Compound; Space group; System; Functional; Remark; Result; experimental value
Ba3V2O8; R-3m; -; PET-OMAD, harmonic, on a structure that the potential relaxed and DFT didn't; without LO-TO splitting; top zone-centre optical mode 845 cm^-1; -
β-Ga2O3; C2/m; C on O's site next to F on O's site; r²SCAN; the host may rearrange around C_O–F_O(+3); (3+/+) charge transition level above the VBM 1.15 eV; -
monoclinic PbSnSTe; C2/m, no. 12; -; PBEsol; without LO-TO splitting; top zone-centre optical mode 172 cm^-1; -
orthorhombic Zr₃Ir₂Cu; Cmmm, no. 65; -; r²SCAN; -; "energy width ΔE of the hyperbolic window 0.00 eV; average interband dielectric loss factor ε″ over the 800–2500 nm band 40"; -
CsLiNiF6; P312; -; PBEsol; doubtful; reciprocal of the direction-averaged inverse hole effective mass 7.241 m0; -
monoclinic LuYO₂(O₂); Cm, no. 8; (100) facet, terminated by O over O and Y, from the bulk band edges; HSE06; -; surface ionization potential 7.0 eV; -
tetragonal Fr₄Pa₃O₁₀; I4/mmm, no. 139; -; r²SCAN; -; "interband imaginary permittivity ε″ at 0.5 eV 1.9; interband imaginary permittivity ε″ at 0.75 eV 1.4; interband imaginary permittivity ε″ at 1 eV 0.98; interband imaginary permittivity ε″ at 1.25 eV 0.45; interband imaginary permittivity ε″ at 1.5 eV 0.67; interband imaginary permittivity ε″ at 2 eV 0.53"; -
monoclinic SrCuBe₂F₈; C2/m, no. 12; -; HSE06; -; calculated bandgap energy 4.8 eV; -
tetragonal Ta₃Tl; P4/mmm, no. 123; -; GW (G₀W₀@PBEsol); -; "density of states N(E) averaged over approximately EF ± 0.2 eV 0.506 states/eV per atom; mean Fermi speed 4.027 10⁵ m/s"; -
Zn2GaPN4; I-4; (100) surface, 4.5 Å film; vdW-DF2; -; CBM depth below vacuum 5.4 eV; -
tetragonal Ti₂NiPt₂CuAl₂; P4̄m2, no. 115; -; r²SCAN; -; "slope of ln(magnetic moment) vs. ln(volume) 6.71; bulk modulus (K) 185 GPa"; -
triclinic C₂₀H₁₂Cl₄N₂O₂; P1̄, no. 2; -; r2SCAN+rVV10; -; E_f -0.1 eV atom⁻¹; -
ZnSiO3; Fmmm; -; r²SCAN; -; calculated bandgap energy 4.0 eV; -
rhombohedral Ni₂HfSnO₆; R3, no. 146; -; HSE06; -; maximum absolute site-projected moment within Ni spheres 1.70 μ_B; -
orthorhombic KGaH₄; Pnma, no. 62; interstitial hydrogen (Hᵢ); r2SCAN with HSE06 band edges; -; "(+/0) charge transition level above the VBM 3.52 eV; (+/0) charge transition level below the CBM 2.72 eV"; -
K2AgP; Cmcm; -; r2SCAN and r2SCAN+rVV10; -; ωLO,max 328 cm^-1; -
tetragonal Ra₂CoF₆; I4/mmm, no. 139; -; r2SCAN+U; -; cell volume per atom 16 Å³ per atom; -
monoclinic Li₂BaGeTeSe₃; Cm, no. 8; -; r2SCAN+rVV10 shifted to the HSE06 gap; -; "refractive index extrapolated to infinite wavelength 2.40; ion-clamped dielectric constant 5.75; n at 589 nm 2.57; optical birefringence (λ → ∞) 0.067; 589 nm birefringence 0.097; E_onset (direct absorption, α = 1/μm) 2.88 eV"; -
Co8Pt; I4/mmm; -; r²SCAN; -; "C11 362 GPa; C12 67.9 GPa; C13 167 GPa; C33 288 GPa; C44 149 GPa; C66 60.6 GPa"; -
orthorhombic MnAl₂O₄; Imma, no. 74; -; HSE06; -; maximum absolute site-projected moment within Mn spheres 4.15 μ_B; MnAl2O4 (cubic, Fd-3m): ordered moment = 3.91 μB (for Mn, 4.2 K)
pseudocubic Si3P4; P-43m; C on P's site, in the growth that favours it most; r2SCAN with HSE06 band edges; -; formation energy ΔEf with the Fermi level at the center of the bandgap 2.08 eV; -
tetragonal Cu₁₂AuGa₃; P4/mmm, no. 123; -; r²SCAN; -; "lightness (L*) 87; CIELAB red-green coordinate a* 1; b* (CIELAB color) 10; colour coordinate C* (CIELAB) 10"; -
Sc6N5; C2/m; -; r²SCAN; -; worst-axis ρ0λ 29.3 ×10⁻¹⁶ Ω m²; -
CdAl4As4Se; R3m; N on Se's site, in the growth that favours it most; r2SCAN with HSE06 band edges; -; "E_form at the VBM (q = 0) 3.36 eV; E_form at the VBM (q = -1) 3.44 eV"; -